Simulation summary

- beta-tin-type InSb (I-4m2): r2SCAN unit cell volume (Z = 2) 110.3 Å³, volume per atom 27.59 Å³
- Cu2HgGeS2Te2 (C2): PET-OMat-S (machine-learned potential) volume of the unit cell 394.3 Å³, number of formula units Z 2
- tetragonal Al₂BeC₂ (I4̄2d): r2SCAN cell volume V (20 atoms) 199.4 Å³
- hexagonal InN₂Sc₃ (P6₃/mmc): r2SCAN volume of the unit cell 181.8 Å³, number of formula units Z 2, volume per atom 15.15 Å³
- triclinic Cs₄Fe₃O₁₂ (P1̄): r2SCAN+U volume of the unit cell 378.5 Å³, number of formula units Z 1, volume per atom 19.92 Å³
- tetragonal Cu₂Ge₄TaTi (P4mm): r2SCAN cell volume V 119.4 Å³, number of atoms in the cell 8
- cubic MoO₄Zn (P4̄3m): r2SCAN+D4 unit cell volume 77.70 Å³, number of formula units Z 1, volume per atom 12.95 Å³
- tetragonal CoIn₂ (P4/mmm): PBEsol cell volume 56.50 Å³, number of atoms in the cell 3
- α-CdO₄S: SCAN volume of the unit cell (Z = 2) 145.2 Å³
- Ca2ZrTiO6 (Fm-3m): PBEsol volume of the conventional unit cell (40 atoms) 499.9 Å³
- orthorhombic La₂P (Pnnm): WC unit cell volume 190.3 Å³, number of formula units Z 2
- BN (F-43m): CHGNet 0.3.0 (machine-learned potential) unit cell volume 47.53 Å³, number of formula units Z 4
- trigonal AlHSiSr (P3m1): r2SCAN unit cell volume 76.52 Å³, number of formula units Z 1
- rhombohedral LiSTeY (R3̄m): PBEsol volume of the conventional unit cell (hexagonal axes, Z = 6) 580.7 Å³
- tetragonal Ge₂LaMnTi (I4̄m2): LDA unit-cell volume 180.7 Å³, number of formula units Z 2, volume per atom 18.07 Å³
- monoclinic Mg₅S₄SeTeZn (Pm): PBEsol unit cell volume (Z = 1) 288.2 Å³, volume per atom 24.02 Å³
- monoclinic MoReS₆Ti (Cm): BEEF-vdW unit cell volume (18 atoms) 351.9 Å³
- tetragonal ordered In₀.₂₅Ga₀.₇₅As (P4̄m2): LAK unit-cell volume (8 atoms) 203.3 Å³
- CaFe4B4 (P42/n): r2SCAN unit cell volume 190.4 Å³, number of atoms in the cell 18
- orthorhombic Na₂Se₃ (Cmc2₁): r2SCAN+rVV10 cell volume (Z = 4) 482.2 Å³, volume per atom 24.11 Å³
- triclinic C₁₂H₁₈Cl₂N₂O₂ (P1̄): r2SCAN+rVV10 volume of the conventional unit cell (72 atoms) 680.4 Å³
- tetragonal In₅NiV₂ (P4/mbm): r2SCAN cell volume V (16 atoms) 303.5 Å³
- trigonal N₃Sb₁₂TeVZr₁₉ (P312): r2SCAN unit-cell volume (36 atoms) 738.7 Å³
- tetragonal Al₂CaIr₂ (P4/nmm): r2SCAN unit cell volume (10 atoms) 180.4 Å³
- GaTe (R3m): r2SCAN+rVV10 cell volume (hexagonal axes) 364.3 Å³, number of atoms in the cell 12
- hexagonal AlMg₄Pt₂Si (P6̄m2): r2SCAN unit cell volume 138.2 Å³, number of atoms in the cell 8
- rhombohedral Al₃CoTa₂ (R3̄m): EAM (force field) (remark: doubtful: it relaxed to a cell whose proportions differ from the given one's by over 8%) conventional cell volume (hexagonal axes) 287.6 Å³, number of formula units Z 3, volume per atom 15.98 Å³
- zinc blende BeTe: SevenNet-0 (machine-learned potential) cell volume V (Z = 4) 182.0 Å³, volume per atom 22.75 Å³
- monoclinic Bi₂DyS₆Tl₃ (C2/m): r2SCAN+rVV10 unit cell volume 633.8 Å³, number of formula units Z 2
- cubic Hg₂O (Pn3̄m): r2SCAN unit cell volume 140.0 Å³, number of atoms in the cell 6, volume per atom 23.33 Å³
- cubic Ba₄Br₄Ge (P4̄3m): PET-OMat-S (machine-learned potential) unit cell volume (9 atoms) 437.9 Å³
- BaCu2Si2N (I4/mmm): MACE-MPA-0 (machine-learned potential) cell volume V (12 atoms) 205.1 Å³, volume per atom 17.09 Å³